DFT results

Formula & Symmetry & Method & Conduction-band effective mass [m_e] \\
\hline
Cs2YPuO6 & Fm-3m & r²SCAN & 16.00 \\
CuAu2F6 & C2/c & r²SCAN & 5.40 \\